DFT results

compound & space group & theory & result \\
\hline
In₂Mn₃Cl₈ & C2/m & r²SCAN+U+rVV10 & nearest-neighbour bond length d(Mn–Cl) 2.51 Å; nearest-neighbour bond length d(In–Cl) 2.98 Å \\
CoIF₂ & C2/m & r²SCAN+U+rVV10 & nearest-neighbour bond length d(Co–F) 2.02 Å; closest I–I contact distance 3.20 Å \\
InMn₂KCl₈ & C2/m & r²SCAN+U+rVV10 & nearest-neighbour bond length d(Mn–Cl) 2.40 Å; nearest-neighbour bond length d(In–Cl) 2.50 Å; nearest-neighbour bond length d(K–Cl) 3.08 Å \\
ordered Sr₀.₅Ca₀.₅RuO₃ & Pmc2₁ & r²SCAN & nearest-neighbour bond length d(Ru–O) 1.97 Å; nearest-neighbour bond length d(Ca–O) 2.35 Å; nearest-neighbour bond length d(Sr–O) 2.44 Å \\
CaZrIrO6 & P-31c & r²SCAN & nearest-neighbour bond length d(Ir–O) 1.93 Å; nearest-neighbour bond length d(Zr–O) 2.10 Å; nearest-neighbour bond length d(Ca–O) 2.38 Å \\
RuCr₂Sr₆O₁₂ & P-1 & r²SCAN+U & nearest-neighbour bond length d(Cr–O) 1.87 Å; nearest-neighbour bond length d(Ru–O) 1.92 Å; nearest-neighbour bond length d(Sr–O) 2.46 Å \\
HfNiON & P2₁/m & r²SCAN & nearest-neighbour bond length d(Ni–N) 1.92 Å; nearest-neighbour bond length d(Hf–O) 2.09 Å \\
MgScZrS4 & Imma & r²SCAN & nearest-neighbour bond length d(Mg–S) 2.42 Å; nearest-neighbour bond length d(Sc–S) 2.59 Å; nearest-neighbour bond length d(Zr–S) 2.59 Å \\
Pt₃Li₂S₄ & P2₁/c & r²SCAN & nearest-neighbour bond length d(Pt–S) 2.33 Å; nearest-neighbour bond length d(Li–S) 2.50 Å \\
InY₅ & P4/mmm & r²SCAN & nearest-neighbour bond length d(Y–In) 3.27 Å; closest Y–Y contact distance 3.53 Å \\
ordered Rb₀.₂₅K₀.₅Na₀.₂₅Cl & Cmcm & r²SCAN+rVV10 & nearest-neighbour bond length d(Na–Cl) 2.61 Å; nearest-neighbour bond length d(K–Cl) 3.03 Å; nearest-neighbour bond length d(Rb–Cl) 3.36 Å \\
Au₂Cu₃Pd & Cmmm & r²SCAN & nearest-neighbour bond length d(Pd–Cu) 2.61 Å; nearest-neighbour bond length d(Cu–Au) 2.64 Å \\
PbCsI₂Cl & P4/mmm & r²SCAN+rVV10 & nearest-neighbour bond length d(Pb–Cl) 2.80 Å; nearest-neighbour bond length d(Pb–I) 3.15 Å; nearest-neighbour bond length d(Cs–I) 4.22 Å \\
Ir₃UB₂ & P6/mmm & r²SCAN & nearest-neighbour bond length d(Ir–B) 2.24 Å; nearest-neighbour bond length d(U–B) 3.13 Å \\
PtICl₃ & C2/m & r²SCAN+rVV10 & nearest-neighbour bond length d(Pt–Cl) 2.33 Å; nearest-neighbour bond length d(Pt–I) 2.62 Å \\
PtBiTe & P2₁/m & r²SCAN+rVV10 & nearest-neighbour bond length d(Pt–Te) 2.68 Å; nearest-neighbour bond length d(Bi–Pt) 2.77 Å \\
La3Pt8Sn3 & C2/m & r²SCAN & nearest-neighbour bond length d(Pt–Sn) 2.61 Å; closest Pt–Pt contact distance 2.70 Å; nearest-neighbour bond length d(La–Pt) 2.99 Å \\
Hf₃ScC₂S₂ & P3m1 & r²SCAN & nearest-neighbour bond length d(Hf–C) 2.27 Å; nearest-neighbour bond length d(Sc–C) 2.33 Å; nearest-neighbour bond length d(Hf–S) 2.64 Å \\
Cs3Pa3US8 & R-3m & r²SCAN+rVV10 & nearest-neighbour bond length d(Pa–S) 2.77 Å; nearest-neighbour bond length d(U–S) 2.80 Å; nearest-neighbour bond length d(Cs–S) 3.48 Å \\
AcNa₃S₃ & R-3 & r²SCAN+rVV10 & nearest-neighbour bond length d(Na–S) 2.73 Å; nearest-neighbour bond length d(Ac–S) 2.98 Å \\
CsAuI₄O₁₂ & C2 & r²SCAN & nearest-neighbour bond length d(I–O) 1.79 Å; nearest-neighbour bond length d(Au–O) 1.98 Å; nearest-neighbour bond length d(Cs–O) 3.00 Å \\
UBaS₃ & Imma & r²SCAN+rVV10 & nearest-neighbour bond length d(U–S) 2.68 Å; nearest-neighbour bond length d(Ba–S) 3.14 Å \\
V₂UO₆ & P4₂/mnm & r²SCAN+U & nearest-neighbour bond length d(V–O) 1.98 Å; nearest-neighbour bond length d(U–O) 2.06 Å \\
Ni₃MgLa₂P₄ & P-4m2 & r²SCAN & nearest-neighbour bond length d(Ni–P) 2.29 Å; nearest-neighbour bond length d(Mg–P) 2.51 Å; nearest-neighbour bond length d(La–P) 3.06 Å \\
Al₇Zn₂ & P-31m & r²SCAN & nearest-neighbour bond length d(Zn–Al) 2.79 Å; closest Al–Al contact distance 2.80 Å \\
GaPt₆Mg & P4/mmm & r²SCAN & nearest-neighbour bond length d(Pt–Ga) 2.75 Å; closest Pt–Pt contact distance 2.75 Å; nearest-neighbour bond length d(Mg–Pt) 2.77 Å \\
RuSc₂P & Amm2 & r²SCAN & nearest-neighbour bond length d(Ru–P) 2.43 Å; nearest-neighbour bond length d(Sc–P) 2.73 Å; nearest-neighbour bond length d(Sc–Ru) 2.73 Å \\
RuNi₄Hf & F-43m & r²SCAN & closest Ni–Ni contact distance 2.35 Å; nearest-neighbour bond length d(Ni–Ru) 2.77 Å; nearest-neighbour bond length d(Hf–Ni) 2.78 Å \\
BiAgLi₂I₆ & R3 & r²SCAN+rVV10 & nearest-neighbour bond length d(Li–I) 2.92 Å; nearest-neighbour bond length d(Ag–I) 2.94 Å; nearest-neighbour bond length d(Bi–I) 3.08 Å \\
Ti₂LaSrO₆ & I-42m & r²SCAN+U & nearest-neighbour bond length d(Ti–O) 1.98 Å; nearest-neighbour bond length d(La–O) 2.53 Å; nearest-neighbour bond length d(Sr–O) 2.59 Å \\
Sn₂Al₃RhSc₃ & P-62m & r²SCAN & nearest-neighbour bond length d(Rh–Al) 2.60 Å; nearest-neighbour bond length d(Sc–Rh) 2.75 Å; nearest-neighbour bond length d(Al–Sn) 2.78 Å \\
Nb₂SbO₆ & C2/c & r²SCAN & nearest-neighbour bond length d(Nb–O) 1.84 Å; nearest-neighbour bond length d(Sb–O) 2.02 Å \\